Computed values

LaAgGaIn (F-43m) by MACE-MPA-0 (machine-learned potential) (remark: without LO-TO splitting) => highest optical phonon frequency at Γ 125 1/cm